Calculated properties

We ran DFT (r2SCAN) on Y2ZrAu6 (C2/m) and found that its Im ε$_{inter}$ at ħω = 3 eV is 11 and its Im ε$_{inter}$ at ħω = 5 eV is 10. We ran DFT (r2SCAN) on cubic Rb$_2$CsIrO$_6$ (#225) and found that its crystallographic density D$_x$ is 4.802 g/cm³, its average nearest-neighbor distance is 2.245 Å, its a-axis length is 9.356 Å and its average nearest-neighbor distance at the 6-coordinate Cs site is 2.830 Å. We ran hybrid DFT (HSE06) on monoclinic Cs$_2$Li$_2$NiF$_6$ (#12) and found that its largest unsigned sphere-projected magnetic moment among nickel sites is 1.77 μ_B. We ran DFT (r2SCAN) on monoclinic ScHf$_3$Zr$_2$N$_6$ (#12) and found that its elastic constant C$_{46}$ is -15.0 GPa. When Nb8W2Mo (C2/m) is calculated with DFT (r2SCAN), the shear modulus G is 41.4 GPa, the Young's modulus E is 116 GPa, the Poisson ratio (ν) is 0.40, the crystallographic density D$_x$ is 10.5 g/cm³, the bulk modulus is 203 GPa and the universal anisotropy index A^U is 2.5. When hole transport in fibrous red P (#2) is calculated with HSE06 with spin–orbit coupling, the thermopower S with 1e+18 carriers/cm³ at 600 K is 660 μV K⁻¹, the thermopower S with 1e+19 carriers/cm³ at 600 K is 462 μV K⁻¹, the thermopower S with 1e+20 carriers/cm³ at 600 K is 270 μV K⁻¹ and the thermopower S with 1e+21 carriers/cm³ at 600 K is 99 μV K⁻¹. We ran DFT (r2SCAN) on Li2Se2O7 (Pnma) and found that its minimum Se–O interatomic distance is 1.61 Å and its minimum Li–O interatomic distance is 1.96 Å. When tetragonal La$_2$Pd$_5$Ag (#139) is calculated with DFT (r2SCAN), the avg. Bader charge (La) is 1.47 e, the avg. Bader charge (Pd) is -0.54 e and the avg. Bader charge (Ag) is -0.25 e. We ran r²SCAN+rVV10 on rhombohedral CaSn$_2$Sb$_2$ (#166) and found that its Bader volume averaged over Ca sites is 15.5 Å^3, its Bader volume averaged over Sn sites is 27.5 Å^3 and its Bader volume averaged over Sb sites is 40.8 Å^3. When trigonal LiAgMoCl$_6$ (#163) is calculated with r²SCAN+U shifted to the HSE06 gap, the refractive index for 589 nm light polarised normal to the c axis is 2.23 and the index of refraction along c at a wavelength of 589 nm is 2.31. We ran DFT (r2SCAN) on the β-BaZn$_2$P$_2$(1 0 1) surface (P termination above Zn, from the bulk band edges) and found that its surface electron affinity χ is 4.46 eV. We ran the study of adsorption in HSE06+D4 (starting from r²SCAN's structures) on the La$_2$Sn$_2$O$_7$ pyrochlore(1 1 0) surface and found that its H adsorption energy (HSE06+D4) is -1.461 eV.